First-principles data

r2SCAN+U gives NiCoMn2O6 (R3) a unit cell volume (hexagonal axes, Z = 3) of 287.4 Å³.

PET-OMat-S (machine-learned potential) predicts that ordered Ga2.5Al2.5C3As (P3m1) has a cell volume V (18 atoms) of 257.0 Å³ and a volume per atom of 14.28 Å³.

r2SCAN+D3(BJ) predicts that NbSn2Te6 (C2/m) has a cell volume of 555.3 Å³ and a number of formula units Z of 2.

PBEsol gives ordered Sc2Ta0.5Nb0.5Co3 (I4/mmm) a volume of the unit cell (24 atoms) of 348.8 Å³.

PBEsol predicts that MnFePtCo (P4mm) (remark: doubtful) has a unit cell volume of 49.57 Å³, a number of atoms in the cell of 4 and a volume per atom of 12.39 Å³.

HSE06 predicts that Pb2SnSSe2 (I4mm) has a unit-cell volume (Z = 2) of 337.7 Å³.

PBE gives Co2Cu (I4/mcm) a volume of the conventional unit cell of 142.8 Å³, a number of formula units Z of 4 and a volume per atom of 11.90 Å³.

r²SCAN gives LiMn2Si2Te6 (R3) a cell volume V (hexagonal axes) of 907.5 Å³ and a number of atoms in the cell of 33.

r²SCAN predicts that LaSrMgIn (F-43m) has a volume of the unit cell of 521.8 Å³ and a number of formula units Z of 4.

r²SCAN predicts that L12 MgAl3 has a conventional cell volume (4 atoms) of 68.92 Å³ and a volume per atom of 17.23 Å³.

r²SCAN predicts that Rh2CoSb (I4/mmm) has a unit cell volume (Z = 2) of 116.5 Å³ and a volume per atom of 14.56 Å³.

r²SCAN predicts that Ni6Zn5Sb2 (R-3m) has a unit-cell volume (hexagonal axes, 39 atoms) of 565.9 Å³ and a volume per atom of 14.51 Å³.